Calculated properties

Crystal, Symmetry, Case, experimental value, Functional, Remark, Result
Na2S6Sn2Zn, "Fdd2, orthorhombic", -, -, "HSE06, corrected for spin-orbit coupling", -, E_f -0.8 eV per atom
patrónite (S4V), -, -, "density 2.81 g/cm³ (patronite, measured specific gravity)", r2SCAN+rVV10, -, formation energy relative to the convex hull 0.0 meV/atom; cohesive energy E_c 4.11 eV per atom; mass density 2.83 g/cm^3
"Li(111) (Im-3m)/NiSi2(111) (Fm-3m) junction, coincidence cell 3", -, -, -, r2SCAN+rVV10, -, work of separation (WoS) 2.18 J m-2; shortest nearest-neighbour distance across the interface 2.44 angstrom; CPD -1.78 eV
BiCaFeO5, "P21/c, monoclinic", -, -, r2SCAN+U, -, incompressibility 86 GPa
GeIn2MnO6, "R3, rhombohedral", -, -, r2SCAN+U, -, site-averaged Mn spin moment (incl. induced contributions) 5 μB
Fe2Si2Th, "I4/mmm, tetragonal", (104) face, -, DFT-r2SCAN, -, specific surface energy 1.6 J m-2
CdZn2S2Se, P63mc, "(10-10) surface, 10.3 Å film", -, vdW-DF3-opt2, doubtful: it includes the strain energy of another functional's geometry, specific surface energy 0.4 J m-2
La2SnO4, C2/c, -, -, r2SCAN+rVV10, -, mass density 6.17 g/cm^3; energy above the convex hull of competing phases 49 meV/atom; cohesive energy E_c 6.42 eV per atom
Fe3Co4Si, P4/mmm, -, -, DFT-r2SCAN, -, volume per atom 11 Å3/atom
Nb2Se10Zr3, "C2/m, monoclinic", -, -, sX-LDA, -, calculated E_g 0.0 eV
amorphous 31.6In2O3·52.6ZnO·15.8SiO2, -, -, -, r2SCAN+rVV10, a learned potential made the glass, ρ 5.887 g/cm^3; Young's modulus 93.498 GPa; mean cation coordination number 4.860; avg. bond length 2.046 angstrom; energy of formation ΔE_f -1.874 eV per atom
AsBiMgO5, "P-1, triclinic", -, -, DFT-r2SCAN, -, static k value 13
MnTiV, "Imma, orthorhombic", -, -, DFT-r2SCAN, -, d_NN(V–Mn) 2.47 angstrom; d_NN(Ti–Mn) 2.85 angstrom
C5H7N3O2, "P21/c, monoclinic", -, -, r2SCAN+rVV10, -, ⟨q_Bader⟩(C) 0.68 e; ⟨q_Bader⟩(H) 0.09 e; ⟨q_Bader⟩(O) -1.19 e; ⟨q_Bader⟩(N) -0.55 e
MoTa5, "P-3m1, trigonal", -, -, DFT-r2SCAN, -, average DOS within approximately ±0.4 eV of the Fermi level 1.068 states/eV per atom
La7Rh5In6Ge3, P-6, -, -, DFT-r2SCAN, -, lanthanum 5d occupation number per atom 2.1; band center ε_5d − E_F of occupied La states -2.16 eV; lanthanum 4f occupation number per atom 0.2; band center ε_4f − E_F of occupied La states -1.42 eV; rhodium 4d occupation number per atom 8.4; band center ε_4d − E_F of occupied Rh states -2.19 eV